{"formula": "Hg2CdTe2S", "sg": "Imm2", "xc": "r2SCAN+rVV10", "volume [Å³/atom]": 31.3}
{"formula": "HfRuIrIn (100)", "sg": "F-43m", "xc": "DFT-r2SCAN", "surface energy per unit area [J m-2]": 2.48}
{"formula": "PdGeO4", "sg": "C2/m", "case": "300 K", "xc": "r2SCAN+rVV10", "grain-interior phonon thermal conductivity parallel to a at 100 nm grain size [W m⁻¹ K⁻¹]": 3.1, "phonon thermal conductivity in the b direction inside one 100 nm grain [W m⁻¹ K⁻¹]": 42, "single-grain lattice thermal conductivity κl (c axis, 100 nm grain) [W m⁻¹ K⁻¹]": 41}
{"formula": "amorphous Al2O3", "case": "substitutional rhodium on the aluminum site, ⟨…⟩ over sites", "xc": "DFT-HSE06", "remark": "this method missed its lab check; a learned potential made the glass", "vertical CTL (-1 → 0) vs. VBM [eV]": 1.63, "vertical (Franck–Condon) -1 → 0 transition level below the CBM [eV]": 3.83, "vertical CTL (-2 → -1) vs. VBM [eV]": 3.05, "vertical (Franck–Condon) -2 → -1 transition level below the CBM [eV]": 2.41}
{"formula": "Cd2SeTe(110) contacted by Li", "xc": "r2SCAN with HSE06 band edges", "remark": "this method failed a lab check: a barrier's change between two contacts on one III–V crystal; this method failed a lab check: a barrier's change between two nitrides or other such compounds on Si or Ge", "electron injection barrier [eV]": -0.466, "hole injection barrier [eV]": 1.56}
{"formula": "4H-SiC", "sg": "P63mc", "case": "N on C's site next to N on C's site", "xc": "DFT-HSE06", "remark": "N_C–N_C(+1) may not be converged", "magnetic moment (q = +1) [μB]": 1}
{"formula": "Cs2ZrF6", "sg": "P-3m1", "xc": "DFT-r2SCAN", "Cs phonon band center [cm-1]": 61, "Zr phonon band center [cm-1]": 232, "F phonon band center [cm-1]": 248}
{"formula": "ZnRuO4", "sg": "P2/c", "xc": "DFT-r2SCAN", "11 component of the elastic stiffness tensor in Voigt notation [GPa]": 201, "12 component of the elastic stiffness tensor in Voigt notation [GPa]": 125, "13 component of the elastic stiffness tensor in Voigt notation [GPa]": 120, "22 component of the elastic stiffness tensor in Voigt notation [GPa]": 241, "23 component of the elastic stiffness tensor in Voigt notation [GPa]": 121, "33 component of the elastic stiffness tensor in Voigt notation [GPa]": 301}
{"formula": "Li3CuF6", "sg": "R3", "xc": "DFT-PBEsol", "volume [Å³/atom]": 9.6}
{"formula": "MnNiPtAl", "sg": "F-43m", "xc": "r2SCAN+rVV10", "enthalpy of formation [eV per atom]": -0.70}
{"formula": "CuGa3P2Se2", "sg": "P-4m2", "xc": "DFT-HSE06", "theoretical smallest direct gap [eV]": 1.57}
{"formula": "Pd3AuSn2Sb6", "sg": "R-3", "xc": "DFT-r2SCAN", "modulus of elasticity in shear [GPa]": 19.8, "Young's modulus [GPa]": 55.3, "Poisson's ratio (μ)": 0.39, "volumetric mass density [g cm⁻³]": 8.65, "K [GPa]": 87.7, "A^U": 0.46}
{"formula": "La3SbTe3", "sg": "P213", "xc": "DFT-PBEsol", "K0 [GPa]": 59}
{"formula": "Be2BPN4 (112)", "sg": "I-4", "xc": "DFT-r2SCAN", "surface energy per unit area [J m-2]": 2.92}
{"formula": "HfP2O6F2", "sg": "P-3m1", "case": "nanosheet, 2-layer", "xc": "r2SCAN+D3(BJ)", "surface ionization potential (IP) [eV]": 8.32}
{"formula": "HfZrNbAu", "sg": "P4mm", "xc": "DFT-r2SCAN", "orbital-resolved DOS at EF for Hf 5d (eV⁻¹ per Hf atom)": 0.89, "orbital-resolved DOS at EF for Zr 4d (eV⁻¹ per Zr atom)": 0.94, "orbital-resolved DOS at EF for Nb 4d (eV⁻¹ per Nb atom)": 1.07, "orbital-resolved DOS at EF for Au 5d (eV⁻¹ per Au atom)": 0.14}
{"formula": "UO2F2", "sg": "R-3m", "xc": "r2SCAN+rVV10 shifted to the HSE06 gap", "no(589 nm)": 1.59, "refractive index along the c axis at 589 nm": 1.90}
{"formula": "Zr3FePd12", "sg": "P4/mmm", "xc": "DFT-r2SCAN", "density of electronic states at εF [per eV per atom]": 0.11}
{"formula": "MgPd3H", "sg": "Pm-3m", "xc": "DFT-r2SCAN", "principal EFG component Vzz at the Mg site [×10²¹ V/m²]": 0.00, "principal EFG component Vzz at the Pd site [×10²¹ V/m²]": -3.52, "EFG asymmetry parameter η at the Pd site": 0.00, "Pd quadrupolar coupling magnitude [MHz]": 56.1, "highest NQR transition frequency for Pd [MHz]": 16.8, "principal EFG component Vzz at the H site [×10²¹ V/m²]": 0.00}
{"formula": "ZnCo3O7", "sg": "R-3", "case": "600 K", "xc": "r2SCAN+U", "median phonon group velocity (heat-carrying modes, κ_max direction) [km/s]": 3.3, "κ-weighted median phonon lifetime for transport along the most conductive direction [ps]": 8.9}
{"formula": "Hf4ZrN6", "sg": "Cmcm", "xc": "DFT-r2SCAN", "11 component of the elastic stiffness tensor in Voigt notation [GPa]": 539, "12 component of the elastic stiffness tensor in Voigt notation [GPa]": 152, "13 component of the elastic stiffness tensor in Voigt notation [GPa]": 141, "22 component of the elastic stiffness tensor in Voigt notation [GPa]": 468, "23 component of the elastic stiffness tensor in Voigt notation [GPa]": 137, "33 component of the elastic stiffness tensor in Voigt notation [GPa]": 352}
{"formula": "LiCuZn6", "sg": "Pmm2", "xc": "DFT-r2SCAN", "orbital-resolved DOS at EF for Cu 3d (eV⁻¹ per Cu atom)": 0.063, "orbital-resolved DOS at EF for Zn 3d (eV⁻¹ per Zn atom)": 0.005}
{"formula": "TlSbO2", "sg": "C2/c", "xc": "a fit to the RPA's screening (on r2SCAN's bands)", "inverse screening length [Å⁻¹]": 1.23}
{"formula": "TmNiSi2", "sg": "Cmcm", "xc": "DFT-r2SCAN", "unscreened Drude ħω_p [eV]": 4.90, "lowest principal unscreened plasma frequency [eV]": 3.96, "lowest plasmon excitation energy [eV]": 17.53, "absorptance averaged over the solar spectrum in the opaque limit [%]": 46, "luminous transmittance of a 10 nm thick film [%]": 26, "bandwidth of hyperbolic dispersion [eV]": 0.00}